Simulation summary

When TaSe3 (P21/m) (at 300 K) is calculated with r2SCAN+rVV10, the median free path (heat carriers) is 64 nm, the median speed (heat carriers) is 2.1 km/s and the median lifetime (heat carriers) is 30 ps.